According to optB88-vdW, Pt4Se3S (I-42m) has a unit-cell volume of 345.8 Å³, a number of atoms in the cell of 16 and a volume per atom of 21.61 Å³.
At the DFT (PBE) level, trigonal ordered Si0.5Ge0.5 (#164) shows a unit-cell volume of 87.79 Å³ and a number of atoms in the cell of 4.